Calculated properties

At the HSE06 level, Ir₂O₆Sr (P3̄1m) shows an electron effective mass along the lightest direction of 3.7 mₑ, a me* (heaviest direction) of 7.1 mₑ, an electron density-of-states effective mass of 11 mₑ, an electron effective density of states (Nc) at 300 K of 9.1e+20 per cm³, an effective mass of holes of 4.1 mₑ and a hole effective mass along the lightest direction of 3.8 mₑ.
At the HSE06 + spin-orbit coupling level, As₄CdIn₂Sn (I4̄2m) shows an electron effective mass along the lightest direction of 0.027 mₑ, a me* (heaviest direction) of 0.030 mₑ, an electron density-of-states effective mass of 0.024 mₑ, an electron effective density of states (Nc) at 300 K of 9.5e+16 per cm³, an effective mass of holes of 0.44 mₑ and a hole effective mass along the lightest direction of 0.39 mₑ.